In3Rh4Mn (space group P4/mmm) by r2SCAN → logarithmic volume derivative of the magnetic moment 0.22, B 173 GPa
InSnNi (space group Imma) by r2SCAN → E_f -0.03 eV atom⁻¹